* ZrTi3C2 (space group Pm): LDA volume of the unit cell 81.11 Å³, number of formula units Z 1, volume per atom 13.52 Å³
* ruthenium nickel palladium phosphide Ru4Ni3PdP4 (space group P-43m): r2SCAN volume of the unit cell (12 atoms) 157.9 Å³
* ClLaTe (space group Pnma): MACE-MPA-0 (machine-learned potential) volume of the unit cell (Z = 4) 344.6 Å³, volume per atom 28.72 Å³
* silver indium bromide AgIn2Br7 (space group R-3m): PBEsol volume of the unit cell (hexagonal axes, Z = 3) 860.4 Å³
* molybdenum palladium nickel germanide MoPd2NiGe2 (space group P-4m2): PBEsol volume of the unit cell 87.31 Å³, number of atoms in the cell 6
* Pt2V8O15 (space group C2/c): r2SCAN+U volume of the unit cell (Z = 4) 1064 Å³
* Ir2PtAl3 (space group Cmmm): MACE-MPA-0 (machine-learned potential) volume of the unit cell 168.9 Å³, number of atoms in the cell 12, volume per atom 14.08 Å³
* kesterite copper zinc germanium sulfide: HSE06 volume of the unit cell 302.9 Å³, number of atoms in the cell 16, volume per atom 18.93 Å³